Simulation summary

Cu2Bi2O2SeS (space group P4mm), electrons as charge carriers by r2SCAN with spin–orbit coupling (remark: The undoped crystal's own electrons and holes change the coefficient by 10 μV/K or more up to 10¹⁹ per cm³ at 600 K and up to 10¹⁹ at 900 K, and the second set's often at heavier doping and lower temperature too. Those values hang on the gap, and on giving electrons and holes the same relaxation time. r2SCAN usually makes a gap too narrow. HSE06 gives these bands a gap of 0.82 eV) -> (S²σ/τ)_max at room temperature subject to abs(S) ≥ 100 μV/K 2.8 ×10¹⁰ W/(m K² s), (S²σ/τ)_max at T = 600 K subject to abs(S) ≥ 100 μV/K 14 ×10¹⁰ W/(m K² s)
BiSrO3 (space group P21/c), electrons as charge carriers by r2SCAN with spin–orbit coupling (remark: The undoped crystal's own electrons and holes change the coefficient by 10 μV/K or more up to 10¹⁸ per cm³ at 600 K and up to 10¹⁹ at 900 K, and the second set's often at heavier doping and lower temperature too. Those values hang on the gap, and on giving electrons and holes the same relaxation time. r2SCAN usually makes a gap too narrow. HSE06 gives these bands a gap of 1.06 eV) -> (S²σ/τ)_max at room temperature 6.4 ×10¹⁰ W/(m K² s), (S²σ/τ)_max at T = 600 K 22 ×10¹⁰ W/(m K² s), (S²σ/τ)_max at T = 900 K 41 ×10¹⁰ W/(m K² s)
ordered YAgTe1.5Se0.5 (space group Cm), electrons as charge carriers by r2SCAN with spin–orbit coupling (remark: The undoped crystal's own electrons and holes change the coefficient by 10 μV/K or more up to 10¹⁸ per cm³ at 900 K, and the second set's often at heavier doping and lower temperature too. Those values hang on the gap, and on giving electrons and holes the same relaxation time. r2SCAN usually makes a gap too narrow. HSE06 gives these bands a gap of 1.23 eV) -> (S²σ/τ)_max at T = 600 K subject to abs(S) ≥ 100 μV/K 17 ×10¹⁰ W/(m K² s)
AuAgBaGeSe4 (space group C2), electrons as charge carriers by r2SCAN with spin–orbit coupling (remark: The undoped crystal's own electrons and holes change the coefficient by 10 μV/K or more up to 10¹⁸ per cm³ at 600 K and up to 10¹⁹ at 900 K, and the second set's often at heavier doping and lower temperature too. Those values hang on the gap, and on giving electrons and holes the same relaxation time. r2SCAN usually makes a gap too narrow. HSE06 gives these bands a gap of 0.81 eV) -> (S²σ/τ)_max at room temperature subject to abs(S) ≥ 100 μV/K 3.2 ×10¹⁰ W/(m K² s), (S²σ/τ)_max at T = 600 K subject to abs(S) ≥ 100 μV/K 14 ×10¹⁰ W/(m K² s)
ZrS3 (space group Cmcm), holes by HSE06 with spin–orbit coupling -> (S²σ/τ)_max at room temperature subject to abs(S) ≥ 100 μV/K 9.8 ×10¹⁰ W/(m K² s)
Bi6Sr4O19 (space group I23), electrons as charge carriers by HSE06 with spin–orbit coupling -> (S²σ/τ)_max at room temperature 2.5 ×10¹⁰ W/(m K² s), (S²σ/τ)_max at T = 600 K 6.8 ×10¹⁰ W/(m K² s), (S²σ/τ)_max at T = 900 K 12 ×10¹⁰ W/(m K² s)
Ag3SbS4 (space group I-42m), electrons by r2SCAN with spin–orbit coupling (remark: The undoped crystal's own electrons and holes change the coefficient by 10 μV/K or more up to 10¹⁸ per cm³ at 600 K and up to 10¹⁹ at 900 K, and the second set's often at heavier doping and lower temperature too. Those values hang on the gap, and on giving electrons and holes the same relaxation time. r2SCAN usually makes a gap too narrow. HSE06 gives these bands a gap of 1.16 eV) -> (S²σ/τ)_max at T = 600 K subject to abs(S) ≥ 100 μV/K 3.5 ×10¹⁰ W/(m K² s), (S²σ/τ)_max at T = 900 K subject to abs(S) ≥ 100 μV/K 9.8 ×10¹⁰ W/(m K² s)
Sr4PdTi3O12 (space group P-1), electrons by HSE06 with spin–orbit coupling -> (S²σ/τ)_max at room temperature 7.2 ×10¹⁰ W/(m K² s), (S²σ/τ)_max at T = 600 K 19 ×10¹⁰ W/(m K² s), (S²σ/τ)_max at T = 900 K 34 ×10¹⁰ W/(m K² s)
Li2BaMgP2O8 (space group P-3), electrons as charge carriers by r2SCAN with spin–orbit coupling -> (S²σ/τ)_max at room temperature subject to abs(S) ≥ 100 μV/K 3.5 ×10¹⁰ W/(m K² s)
Na2Cu4S3 (space group C2/m), holes by r2SCAN with spin–orbit coupling (remark: The undoped crystal's own electrons and holes change the coefficient by 10 μV/K or more up to 10¹⁹ per cm³ at 300 K, up to 10²⁰ at 600 K and up to 10²⁰ at 900 K, and the second set's often at heavier doping and lower temperature too. Those values hang on the gap, and on giving electrons and holes the same relaxation time. r2SCAN usually makes a gap too narrow. HSE06 gives these bands a gap of 0.78 eV) -> (S²σ/τ)_max at room temperature 8.9 ×10¹⁰ W/(m K² s), (S²σ/τ)_max at T = 600 K 19 ×10¹⁰ W/(m K² s), (S²σ/τ)_max at T = 900 K 26 ×10¹⁰ W/(m K² s)
Al3Ca3SbSi2O14 (space group P321), electrons as charge carriers by r2SCAN with spin–orbit coupling -> (S²σ/τ)_max at room temperature 2.9 ×10¹⁰ W/(m K² s), (S²σ/τ)_max at T = 600 K 7.9 ×10¹⁰ W/(m K² s), (S²σ/τ)_max at T = 900 K 13 ×10¹⁰ W/(m K² s)
TiGeO3 (space group I4/m), hole carriers by r2SCAN+U with spin–orbit coupling -> (S²σ/τ)_max at room temperature subject to abs(S) ≥ 100 μV/K 4.6 ×10¹⁰ W/(m K² s)